{"formula": "Pd13Sn2", "sg": "P-1", "xc": "PET-OMat-S (machine-learned potential)", "cell volume V (Z = 1) [Å³]": 238.0}